monoclinic La2GaN3 in C2/c by Boltzmann equation in r2SCAN => relative coherence contribution to the lattice thermal conductivity at 300 K (BTE, r2SCAN) 16.03 %, ratio of κL in the most conductive direction to that in the least conductive at 300 K (Boltzmann transport, r²SCAN) 1.06, smallest principal value of the lattice thermal conductivity tensor at 300 K from the Boltzmann transport equation with r²SCAN 2.65 W/m·K, mean phonon Γ/ω (r2SCAN, 300 K) 2.8 %, κl,avg (300 K, phonon BTE, r2SCAN) 2.73 W/m·K